At the DFT (LDA) level, Ba2NiWO6 (Fm-3m) shows a spin moment at the Ni site of 1.48 Bohr magnetons. Experiment gives it an ordered moment of 2.3 μB (perovskite, for Ni, neutron diffraction).
At the r²SCAN+D4 level, LaNi<sub>12</sub>B<sub>6</sub> (Cmc2<sub>1</sub>) shows a spin moment at the Ni site of 0.00 Bohr magnetons.